First-principles data

Task: estimate the r2SCAN+rVV10 result for BaSr2In2As4 in C2/m.
Answer: hole effective mass at 27° from the c* axis 0.27 m₀, effective hole mass 6° away from the [10−1] direction 0.54 m₀ and hole eff. mass (b direction) 0.61 m₀

Task: estimate the r2SCAN + spin-orbit coupling result for NbOsSb in F-43m.
Answer: spin-orbit-induced spin splitting in the valence band 0.00 meV, valence-band linear Rashba/Dresselhaus spin-splitting coefficient 0.16 eV Å and conduction-band spin splitting 0.00 meV

Task: estimate the DFT (r2SCAN) result for ZnGaAlSe4 in I-4.
Answer: low-frequency dielectric constant 9

Q: What does r2SCAN, from the Fermi surface give for Hf5Al3 in P63/mcm?
A: The average plasma frequency ω_p is 2.42 eV.

Q: What does DFT (r2SCAN) give for Y2MgGa2 in P4/mbm?
A: The crystallographic density D_x is 4.87 g/cc, the formation energy ΔE_cp relative to the most competing phases is 18 meV per atom, the cohesive energy (E_coh) is 3.77 eV atom⁻¹ and the total density of states (TDOS) at E_F is 0.57 per eV per atom.

Q: What does hybrid DFT (HSE06) give for NiAl4Sn in P4/mmm (remark: without LO-TO splitting)?
A: The maximum zone-center phonon frequency (no LO-TO splitting) is 346 cm^-1.

Q: What does r2SCAN shifted to the HSE06 gap give for GdDyZn2As2O2 in P4mm?
A: The refractive index for 589 nm light polarised normal to the c axis is 3.54 and the n (E ∥ c, λ = 589 nm) is 3.20.

Task: estimate the Boltzmann equation in r2SCAN result for CoAl(BO3)2 in R-3 (temperature: 300, grain: 20).
Answer: average κ_L at 300 K (BTE, r2SCAN) 47.72 W m-1 K-1, κ_lat along the lowest-conductivity axis (T = 300 K, BTE, r²SCAN) 40.99 W m-1 K-1, ratio of κ_L in the most conductive direction to that in the least conductive at 300 K (Boltzmann transport, r²SCAN) 1.25, average phonon linewidth-to-frequency ratio at 300 K from the Boltzmann transport equation with r2SCAN 0.48 %, relative coherence contribution to the lattice thermal conductivity at 300 K (BTE, r2SCAN) 0.61 % and mean phonon thermal conductivity κ_ph at 300 K and 20 nm grain size calculated with the r2SCAN functional 13.7 W m-1 K-1

Task: estimate the DFT (r2SCAN) result for Ag2CuAl in P4mm.
Answer: abs(C_Q) for Al 0.703 MHz and highest NQR transition frequency for Al 0.211 MHz

Task: estimate the MACE-MPA-0 (machine-learned potential) result for IrRh in P-6m2.
Answer: softest optical mode frequency at q = 0 (negative if unstable) 120.8 cm^-1

Task: estimate the r2SCAN+rVV10 result for Hf2AsTe2 in R-3m.
Answer: bulk modulus B 43 GPa

Task: estimate the DFT (r2SCAN) result for V2Al3 in P4/m.
Answer: R(450 nm) 46 %, R(550 nm) 48 %, R(633 nm) 51 % and R(650 nm) 52 %

Q: What does HISS+SOC give for ordered Sr0.25Ca0.75O in Pm-3m?
A: The theoretical bandgap is 5.8 eV.

Q: What does r2SCAN+U give for NdCu3Fe4O12 in Im-3 (remark: without LO-TO splitting)?
A: The maximum zone-center phonon frequency (no LO-TO splitting) is 597 cm^-1.

Task: estimate the r2SCAN with HSE06 band edges result for a V_Br center in K2(OH)Br in P21/m.
Answer: ZPL position for hole capture by a center of charge 0 3.95 eV, lattice relaxation energy for hole capture by the 0 charge state 0.72 eV, mean phonon energy of the q → q + 1 hole-capture transition with q = 0 39 meV, lower-bound Huang-Rhys factor for capture of a hole by the defect with charge 0 18.6, crossing-point barrier for nonradiative multiphonon hole capture by the center in charge state 0 3.62 eV and E_em (radiative h⁺ capture, initial charge 0) 3.23 eV

Q: What does DFT (r2SCAN) give for Mg3Pd4 in R-3?
A: The density of states at the Fermi energy is 0.38 per eV per atom.